At the Boltzmann equation in r2SCAN, with Cd's mass set to 200.6 level, Cu2CdSiTe4 [I-4, no. 82] (temperature: 300, mass of: Cd, mass: 200.6) shows a mean lattice thermal conductivity at 300 K by the Boltzmann equation in r2SCAN, with one element's mass changed of 2.81 W/(m K), a lattice thermal conductivity in its best direction at 300 K by the Boltzmann equation in r2SCAN, with one element's mass changed of 2.93 W/(m K), a lattice thermal conductivity in its worst direction at 300 K by the Boltzmann equation in r2SCAN, with one element's mass changed of 2.57 W/(m K), a ratio of the best direction's lattice thermal conductivity to the worst's at 300 K by the Boltzmann equation in r2SCAN, with one element's mass changed of 1.14, a mean lattice thermal conductivity with one isotope of each element at 300 K by the Boltzmann equation in r2SCAN, with one element's mass changed of 2.86 W/(m K) and a mean width of the phonons, as a share of their frequency, at 300 K by the Boltzmann equation in r2SCAN, with one element's mass changed of 2.07 %.
According to Boltzmann equation in r2SCAN, with Sc's mass set to 114.8, Sc6WO12 [R-3, no. 148] (temperature: 300, grain: 20, mass of: Sc, mass: 114.8) has a mean lattice thermal conductivity at 300 K by the Boltzmann equation in r2SCAN, with one element's mass changed of 4.93 W/(m K), a lattice thermal conductivity in its best direction at 300 K by the Boltzmann equation in r2SCAN, with one element's mass changed of 5.96 W/(m K), a lattice thermal conductivity in its worst direction at 300 K by the Boltzmann equation in r2SCAN, with one element's mass changed of 4.41 W/(m K), a ratio of the best direction's lattice thermal conductivity to the worst's at 300 K by the Boltzmann equation in r2SCAN, with one element's mass changed of 1.35, a mean lattice thermal conductivity with one isotope of each element at 300 K by the Boltzmann equation in r2SCAN, with one element's mass changed of 4.93 W/(m K) and a mean width of the phonons, as a share of their frequency, at 300 K by the Boltzmann equation in r2SCAN, with one element's mass changed of 2.78 %.